{"compound": "Co2N (dicobalt nitride)", "space_group": "Pnnm", "system": "+1.8% [010]/[100] shear strain", "method": "DFT (r2SCAN)", "remark": "without LO-TO splitting", "ω_max(Γ) [cm-1]": 636}
{"compound": "Nb2O5 (niobia)", "space_group": "P2_1/c", "measured": "Nb2O5 (phase not stated): formation enthalpy = -1905 kJ/mol, or -2.821 eV/atom (298 K)", "method": "DFT (r2SCAN)", "formation energy per atom [eV per atom]": -2.86}
{"compound": "chalcopyrite copper aluminium diselenide", "system": "palladium dopant on an aluminum site (Pd_{Al}), 1 out of 10", "method": "HSEsol", "remark": "doubtful", "net spin magnetization integrated over the cell [μB]": 3, "maximum local spin moment [μB]": 0.852}
{"compound": "Ag2SiO3 (silver metasilicate)", "space_group": "P2_12_12_1", "method": "DFT (r2SCAN)", "Ag RMS displacement per axis at 298 K [Å]": 0.125, "Si RMS displacement per axis at 298 K [Å]": 0.090, "O RMS displacement per axis at 298 K [Å]": 0.112}
{"compound": "Co3Zn5", "space_group": "Cmmm", "method": "DFT (r2SCAN)", "bulk modulus K [GPa]": 136}
{"compound": "CdPdF6", "space_group": "R-3", "method": "DFT (r2SCAN)", "E(VB) − E(VB−1) [eV]": 0.13}
{"compound": "LaMoO3", "space_group": "Pnma", "method": "hybrid DFT (HSE06)", "formation energy per atom [eV per atom]": -2.67}
{"compound": "MgIn2Ga6", "space_group": "P6/mmm", "method": "DFT (r2SCAN)", "5s orbital population per In atom (occupied states)": 1.3, "occupied In 5s band center relative to the Fermi level [eV]": -4.01, "5p orbital population per In atom (occupied states)": 1.4, "occupied In 5p band center relative to the Fermi level [eV]": -4.10, "4s orbital population per Ga atom (occupied states)": 1.1, "occupied Ga 4s band center relative to the Fermi level [eV]": -6.55}